Calculated properties

Cs5CoCl5F3 (P4mm) | r2SCAN | magnetic moment: 0.0 μB/atom
ordered Ga0.5Al0.5N (P3m1) | optB88-vdW | hole mass (harmonic mean over directions): 0.616 m_e
Cs2S2O5 (C2/c), gap: G0W0 | the Bethe-Salpeter equation (on r²SCAN's bands, from G0W0's gap) | computed photon energy of the first bright exciton (counted from G0W0's gap): 5.62 eV
LiMgGe (Pmmn), wavelength: 250, thickness: 10 | PBEsol, from the optical spectrum | plasma energy of the free electrons: 5.44 eV
fluorite-type strontium chloride, 1.5 GPa | LDA (remark: without LO-TO splitting) | highest zone-center phonon: 202 cm-1
NaLiMnO3 (C2/m) | r2SCAN | density: 3.97 g/cm³ | cohesive energy: 4.52 eV/atom
Rb2(IO3)(NO3) (Pc) | r²SCAN+rVV10 | formation energy: -1.1 eV/atom
AcMn2As2 (I4/mmm) | r2SCAN | magnetic moment: 0.0 μB/atom
LiMnSi2O6 (Cmce) | r²SCAN+U+rVV10 | magnetic moment: 0.0 μB/atom
SrLaH5 (Cc) | r2SCAN | density: 4.18 g/cm³ | energy above competing phases: 8 meV/atom | cohesive energy: 3.16 eV/atom
Zr3Zn (Pm-3m) | PBEsol with the coupling to phonons | Sommerfeld coefficient γ: 9.74 mJ/(mol K²)
Cu3Au-type PdCu3 | PBEsol | density of states within about 0.2 eV of the Fermi level: 0.366 states/eV per atom | shear modulus (Hill average): 58.26 GPa | Young's modulus (Hill average): 157.4 GPa | elastic constant C11: 217.6 GPa | elastic constant C12: 154.9 GPa | elastic constant C44: 88.07 GPa
copper indium telluride (I-42d) | r2SCAN | hole mass in the heaviest direction: 0.52 mₑ | density-of-states mass of the holes: 1.31 mₑ | holes' distance to the next band at their edge: 0.00 eV | holes' least distance to the next band, among the states near their edge: 0.00 eV | mean mass of the heavier carrier: 0.50 mₑ [measured: hole mass = 0.158 m_e (chalcopyrite, split-off, optical)]
ScSb3F12 (Cm) | r²SCAN+D3 | density: 4.66 g/cm³ | energy above competing phases: 62 meV/atom
TiTaSi2 (P-6m2), Nb substituting for Ta, 1 in 9 | r2SCAN | density of states within about 0.4 eV of the Fermi level: 0.459 states/eV per atom
ordered Si0.5Sn0.5 (Imm2) | PBEsol | shear modulus (Hill average): 27.65 GPa | Young's modulus (Hill average): 71.33 GPa | Poisson's ratio (Hill average): 0.290 | Vickers hardness (empirical estimate): 4.175 GPa | longitudinal speed of sound in a polycrystal: 4.657 km/s | transverse speed of sound in a polycrystal: 2.533 km/s
Na2LiBN2 (I4/mmm) | HSE06 | computed band gap: 2.0 eV
AuVO3 (C2/m) | r²SCAN+rVV10 (remark: without LO-TO splitting) | highest zone-center phonon: 951 cm-1
CHPO (Pmn21) | r2SCAN | volume: 9 Å³/atom
DyPd2Ga3 (P6/mmm) | r2SCAN | volume: 17 Å³/atom
Sr2HfSnN4 (R-3m) | HSE06 | computed band gap: 1.9 eV
SrCu4Ag (Cmmm) | r2SCAN | volume: 17 Å³/atom
SnGeSe2 (Pmc21) | PBE | formation energy: -0.3 eV/atom
Al3PSb2 (P3m1) | PBEsol (remark: doubtful: the gap is so narrow that the bands may be inverted) | hole mass (harmonic mean over directions): 0.205 m_e